Calculated properties

Sc2RhPt3Si4 [P-4m2]
functional: DFT (r2SCAN)
unscreened plasma energy of free electrons: 4.38 eV
least unscreened plasma energy over polarisations: 4.29 eV
lowest plasmon: 19.48 eV
sunlight absorbed by an opaque piece: 47 %
daylight through a 10 nm film: 28 %
width of hyperbolic range: 0.00 eV

Cu6PdZn2 [C2/m]
functional: DFT (r2SCAN)
unscreened plasma energy of free electrons: 7.85 eV
least unscreened plasma energy over polarisations: 6.55 eV
lowest plasmon: 10.24 eV
plasmonic quality −ε1/ε2 at 633 nm: 2.2
sunlight absorbed by an opaque piece: 20 %
daylight through a 10 nm film: 44 %

AlAu2Hf2 [Cmmm]
functional: DFT (r2SCAN)
unscreened plasma energy of free electrons: 4.36 eV
least unscreened plasma energy over polarisations: 3.23 eV
lowest plasmon: 14.27 eV
plasmonic quality −ε1/ε2 at 633 nm: 0.04
sunlight absorbed by an opaque piece: 41 %
daylight through a 10 nm film: 27 %

Ag3La4Sn [I4/mmm]
functional: DFT (r2SCAN)
unscreened plasma energy of free electrons: 2.69 eV
least unscreened plasma energy over polarisations: 2.64 eV
lowest plasmon: 11.14 eV
plasmonic quality −ε1/ε2 at 633 nm: 0.36
sunlight absorbed by an opaque piece: 44 %
daylight through a 10 nm film: 36 %

In2Li2Mg2NiPt [P-4m2]
functional: DFT (r2SCAN)
unscreened plasma energy of free electrons: 6.72 eV
least unscreened plasma energy over polarisations: 6.42 eV
lowest plasmon: 12.76 eV
plasmonic quality −ε1/ε2 at 633 nm: 0.76
sunlight absorbed by an opaque piece: 30 %
daylight through a 10 nm film: 43 %

Ag6As2Ba [P4/mmm]
functional: DFT (r2SCAN)
unscreened plasma energy of free electrons: 4.38 eV
least unscreened plasma energy over polarisations: 3.88 eV
lowest plasmon: 9.36 eV
plasmonic quality −ε1/ε2 at 633 nm: 0.22
sunlight absorbed by an opaque piece: 48 %

CrMn2O6 [P-31m]
functional: r²SCAN+U
unscreened plasma energy of free electrons: 1.60 eV
least unscreened plasma energy over polarisations: 1.43 eV
lowest plasmon: 9.51 eV
sunlight absorbed by an opaque piece: 74 %
daylight through a 10 nm film: 71 %
width of hyperbolic range: 0.13 eV

In4MgSr2Zn3 [P-4m2]
functional: DFT (r2SCAN)
unscreened plasma energy of free electrons: 5.40 eV
least unscreened plasma energy over polarisations: 4.88 eV
lowest plasmon: 11.15 eV
plasmonic quality −ε1/ε2 at 633 nm: 0.17
sunlight absorbed by an opaque piece: 38 %
daylight through a 10 nm film: 24 %

Mo8Nb2V [P1]
functional: DFT (r2SCAN)
unscreened plasma energy of free electrons: 6.84 eV
least unscreened plasma energy over polarisations: 6.35 eV
lowest plasmon: 11.12 eV
plasmonic quality −ε1/ε2 at 633 nm: 0.09
sunlight absorbed by an opaque piece: 33 %
daylight through a 10 nm film: 14 %

ordered Hf0.5Zr0.5Si [P2_1/m]
functional: DFT (r2SCAN)
unscreened plasma energy of free electrons: 2.93 eV
lowest plasmon: 18.47 eV
sunlight absorbed by an opaque piece: 45 %
daylight through a 10 nm film: 27 %
width of hyperbolic range: 0.00 eV
mean interband ε2 from 800 to 2500 nm: 40

AlCa2Si3 [Imm2]
functional: DFT (r2SCAN)
unscreened plasma energy of free electrons: 4.13 eV
least unscreened plasma energy over polarisations: 3.28 eV
lowest plasmon: 14.47 eV
plasmonic quality −ε1/ε2 at 633 nm: 0.02
sunlight absorbed by an opaque piece: 48 %
daylight through a 10 nm film: 41 %

Ba2Mg3Zn4 [Cmce]
functional: DFT (r2SCAN)
unscreened plasma energy of free electrons: 2.77 eV
least unscreened plasma energy over polarisations: 2.63 eV
lowest plasmon: 10.00 eV
plasmonic quality −ε1/ε2 at 633 nm: 0.86
sunlight absorbed by an opaque piece: 31 %
daylight through a 10 nm film: 32 %

GeNbRh2 [I4/mmm]
functional: DFT (r2SCAN)
unscreened plasma energy of free electrons: 4.30 eV
lowest plasmon: 14.39 eV
sunlight absorbed by an opaque piece: 44 %
daylight through a 10 nm film: 18 %
width of hyperbolic range: 0.00 eV
mean interband ε2 from 800 to 2500 nm: 31

BaNi2SbAs [I4mm]
functional: DFT (r2SCAN)
unscreened plasma energy of free electrons: 4.26 eV
least unscreened plasma energy over polarisations: 2.54 eV
lowest plasmon: 12.50 eV
plasmonic quality −ε1/ε2 at 633 nm: 0.00
sunlight absorbed by an opaque piece: 49 %
daylight through a 10 nm film: 48 %

Bi2PZr6 [P-62m]
functional: DFT (r2SCAN)
unscreened plasma energy of free electrons: 2.23 eV
least unscreened plasma energy over polarisations: 1.96 eV
lowest plasmon: 17.52 eV
plasmonic quality −ε1/ε2 at 633 nm: 0.06
sunlight absorbed by an opaque piece: 45 %
daylight through a 10 nm film: 25 %

Ga5La2Pd5 [Pmmm]
functional: DFT (r2SCAN)
unscreened plasma energy of free electrons: 4.57 eV
least unscreened plasma energy over polarisations: 4.48 eV
lowest plasmon: 13.04 eV
plasmonic quality −ε1/ε2 at 633 nm: 0.27
sunlight absorbed by an opaque piece: 37 %
daylight through a 10 nm film: 34 %

zirconium [Ibam]
functional: DFT (r2SCAN)
unscreened plasma energy of free electrons: 3.11 eV
least unscreened plasma energy over polarisations: 2.60 eV
lowest plasmon: 9.97 eV
plasmonic quality −ε1/ε2 at 633 nm: 0.09
sunlight absorbed by an opaque piece: 39 %
daylight through a 10 nm film: 16 %

Au4BiSi [Cmcm]
functional: DFT (r2SCAN)
unscreened plasma energy of free electrons: 4.50 eV
least unscreened plasma energy over polarisations: 3.94 eV
lowest plasmon: 11.21 eV
plasmonic quality −ε1/ε2 at 633 nm: 0.32
sunlight absorbed by an opaque piece: 35 %
daylight through a 10 nm film: 19 %

Ir6Nb7 [R-3m]
functional: DFT (r2SCAN)
unscreened plasma energy of free electrons: 2.88 eV
least unscreened plasma energy over polarisations: 2.74 eV
lowest plasmon: 15.99 eV
sunlight absorbed by an opaque piece: 37 %
daylight through a 10 nm film: 14 %
width of hyperbolic range: 0.00 eV

Be12Ta [I4/mmm]
functional: DFT (r2SCAN)
unscreened plasma energy of free electrons: 4.86 eV
least unscreened plasma energy over polarisations: 4.39 eV
lowest plasmon: 20.03 eV
sunlight absorbed by an opaque piece: 44 %
daylight through a 10 nm film: 24 %
width of hyperbolic range: 0.00 eV

La2RhZn3 [Pmm2]
functional: DFT (r2SCAN)
unscreened plasma energy of free electrons: 3.64 eV
least unscreened plasma energy over polarisations: 3.47 eV
lowest plasmon: 11.81 eV
plasmonic quality −ε1/ε2 at 633 nm: 0.62
sunlight absorbed by an opaque piece: 34 %
daylight through a 10 nm film: 32 %

In3Mg2Sn3 [Pmmm]
functional: DFT (r2SCAN)
unscreened plasma energy of free electrons: 8.07 eV
least unscreened plasma energy over polarisations: 7.54 eV
lowest plasmon: 12.06 eV
plasmonic quality −ε1/ε2 at 633 nm: 1.5
sunlight absorbed by an opaque piece: 14 %
daylight through a 10 nm film: 13 %

Ge2Ni9W [P4/mmm]
functional: DFT (r2SCAN)
unscreened plasma energy of free electrons: 2.67 eV
least unscreened plasma energy over polarisations: 1.71 eV
lowest plasmon: 17.89 eV
plasmonic quality −ε1/ε2 at 633 nm: 0.31
sunlight absorbed by an opaque piece: 37 %
daylight through a 10 nm film: 17 %

CoMgSi2 [Cmcm]
functional: DFT (r2SCAN)
unscreened plasma energy of free electrons: 4.71 eV
least unscreened plasma energy over polarisations: 3.71 eV
lowest plasmon: 18.85 eV
sunlight absorbed by an opaque piece: 49 %
daylight through a 10 nm film: 20 %
width of hyperbolic range: 0.16 eV

Nb5Zn [P4/mmm]
functional: DFT (r2SCAN)
unscreened plasma energy of free electrons: 5.48 eV
least unscreened plasma energy over polarisations: 4.28 eV
lowest plasmon: 11.09 eV
plasmonic quality −ε1/ε2 at 633 nm: 0.30
sunlight absorbed by an opaque piece: 33 %
daylight through a 10 nm film: 18 %

Ir6RhTi5 [Immm]
functional: DFT (r2SCAN)
unscreened plasma energy of free electrons: 2.74 eV
least unscreened plasma energy over polarisations: 2.15 eV
lowest plasmon: 13.15 eV
sunlight absorbed by an opaque piece: 42 %
daylight through a 10 nm film: 13 %
width of hyperbolic range: 0.00 eV

Ni2PdSn [Fm-3m]
functional: DFT (r2SCAN)
unscreened plasma energy of free electrons: 6.40 eV
lowest plasmon: 13.65 eV
plasmonic quality −ε1/ε2 at 633 nm: 0.46
sunlight absorbed by an opaque piece: 37 %
daylight through a 10 nm film: 36 %
mean interband ε2 from 800 to 2500 nm: 18

MgPdCu2 [P4/mmm]
functional: DFT (r2SCAN)
unscreened plasma energy of free electrons: 6.22 eV
least unscreened plasma energy over polarisations: 4.97 eV
lowest plasmon: 9.18 eV
plasmonic quality −ε1/ε2 at 633 nm: 1.1
sunlight absorbed by an opaque piece: 30 %
daylight through a 10 nm film: 33 %

Sc8Y [I4/mmm]
functional: DFT (r2SCAN)
unscreened plasma energy of free electrons: 2.92 eV
least unscreened plasma energy over polarisations: 2.73 eV
lowest plasmon: 12.73 eV
plasmonic quality −ε1/ε2 at 633 nm: 0.20
sunlight absorbed by an opaque piece: 47 %
daylight through a 10 nm film: 40 %

Ge2PPd6 [P-62m]
functional: DFT (r2SCAN)
unscreened plasma energy of free electrons: 4.32 eV
least unscreened plasma energy over polarisations: 4.04 eV
lowest plasmon: 16.46 eV
sunlight absorbed by an opaque piece: 43 %
daylight through a 10 nm film: 19 %
width of hyperbolic range: 0.00 eV

AlCu5Zn [Cmcm]
functional: DFT (r2SCAN)
unscreened plasma energy of free electrons: 6.57 eV
least unscreened plasma energy over polarisations: 6.41 eV
lowest plasmon: 12.58 eV
plasmonic quality −ε1/ε2 at 633 nm: 1.7
sunlight absorbed by an opaque piece: 25 %
daylight through a 10 nm film: 38 %

Ba2GeIn3 [Cm]
functional: DFT (r2SCAN)
unscreened plasma energy of free electrons: 2.52 eV
least unscreened plasma energy over polarisations: 1.85 eV
lowest plasmon: 10.34 eV
sunlight absorbed by an opaque piece: 49 %
daylight through a 10 nm film: 22 %
width of hyperbolic range: 0.00 eV